First-principles data

Calculations on CrB-type HfAl [Cmcm] with r2SCAN yield a magnetic moment of 0.00 μB per formula unit.
With r²SCAN+rVV10, we obtain for Li3WO3F3 [Cm, #8] a magnetic moment of 0.00 μB per formula unit.
With r²SCAN+rVV10, we obtain for CoZn4 intermetallic [I4/m, #87] a magnetic moment of 1.0 μB per formula unit.
Calculations on Zn2GeS4 [I-4, #82] with r2SCAN yield a magnetic moment of 0.00 μB per formula unit.
With r2SCAN, we obtain for Mn8Ni5Rh3 intermetallic [Pm-3m, #221] a magnetic moment of 37.09 μB per formula unit.
With PBEsol+SOC, we obtain for U2PN2 [I4/mmm] (remark: doubtful; another spin order may be lower) a magnetic moment of 1.34 μB per formula unit.
Calculations on NaLiCl2 [Pmc21] with r²SCAN+rVV10 yield a magnetic moment of 0.00 μB per formula unit.
With r2SCAN, we obtain for Li2Pb3PuS6 (lithium lead plutonium sulfide) [C2/m, #12] a magnetic moment of 0.00 μB per formula unit.